First-principles data

crystal & symmetry & functional & result \\
\hline
PrNiO3 & Pnma & r²SCAN & cell volume V (20 atoms) 222.8 Å³ \\
AgInSTe & R3m & PBEsol & volume of the conventional unit cell (hexagonal axes, Z = 3) 270.7 Å³ \\
TiO & P-6m2 & PBEsol & cell volume V 18.85 Å³; number of formula units Z 1 \\
NdP2Rh2 & P4/nmm & r²SCAN & conventional cell volume 164.9 Å³; number of atoms in the cell 10; volume per atom 16.49 Å³ \\
stannite Cu2GeHgTe4 & - & r2SCAN+rVV10 & unit-cell volume 450.9 Å³; number of formula units Z 2 \\
NaSiH2 & P-3m1 & r²SCAN & unit cell volume 148.1 Å³; number of atoms in the cell 8 \\
RhScTe & F-43m & vdW-DF3-opt1 & cell volume (Z = 4) 245.8 Å³; volume per atom 20.48 Å³ \\
WN & P-62m & PBEsol & unit cell volume (Z = 3) 64.71 Å³; volume per atom 10.78 Å³ \\